Task: estimate the r2SCAN meta-GGA result for cubic BaSnO3 (Pm-3m) (remark: doubtful: the pseudopotential, basis or grid may have caused an error).
Answer: cell volume V (5 atoms) 70.95 Å³